First-principles data

NbTaSr2N2O4 (I4, no. 79) by TPSSh => cell volume V 265.8 Å³, number of formula units Z 2, volume per atom 13.29 Å³
WS2 (P-6m2, no. 187) by GFN1-xTB (tight binding) (remark: doubtful: it relaxed to a cell whose proportions differ from the given one's by over 8%) => cell volume V (9 atoms) 157.4 Å³
Rh3Mn2Re (P4/mmm, no. 123) by DFT-r2SCAN => cell volume V (Z = 1) 83.40 Å³, volume per atom 13.90 Å³
WMg3N4 (Fmm2, no. 42) by r2SCAN+rVV10 => cell volume V 329.6 Å³, number of formula units Z 4
AlGe5 (R-3m, no. 166) by DFT-r2SCAN => cell volume V (hexagonal axes) 818.3 Å³, number of atoms in the cell 36
InAlS2 (C2/c) by SG4 => cell volume V 364.1 Å³, number of atoms in the cell 16
Zr3S4Te2 (P-3m1, no. 164) by DFT (LDA) => cell volume V (9 atoms) 210.2 Å³
Y6SiC2I6 (C2/m, no. 12) by r2SCAN+D3(BJ) => cell volume V 862.2 Å³, number of formula units Z 2, volume per atom 28.74 Å³
NiPtRuTa (Pmmm, no. 47) by BEEF-vdW => cell volume V 58.01 Å³, number of formula units Z 1
Co2CdO3 (P3m1, no. 156) by AM05+U (remark: not the ground state) => cell volume V 78.87 Å³, number of formula units Z 1, volume per atom 13.14 Å³
CsBO2 (R-3c) by DFT-r2SCAN => cell volume V (hexagonal axes) 1362 Å³, number of formula units Z 18
Sb2As2OSe2S3 (P21) by r2SCAN+D4 => cell volume V (Z = 2) 493.6 Å³, volume per atom 24.68 Å³
Ba7CaZr8O24 (Pm-3m) by rigid-ion Morse (force field) => cell volume V (40 atoms) 587.2 Å³
AgIn (P63/mmc, no. 194) by DFT-PBEsol => cell volume V (Z = 2) 88.24 Å³
NbGeAs (P4/nmm) by vdW-DF-C09 => cell volume V 102.4 Å³, number of atoms in the cell 6
AgCl3 (R-3c, no. 167) by DFT-PBE => cell volume V (hexagonal axes, Z = 6) 624.7 Å³